First-principles data

Sr$_{2}$Pt$_{4}$BiSb$_{3}$ [P-4m2, #115] was studied in r2SCAN meta-GGA, where its CIE 1976 lightness equals 77, its CIELAB a* (+ red, − green) equals -3, its colour coordinate b* equals 19 and its CIELAB chroma equals 19.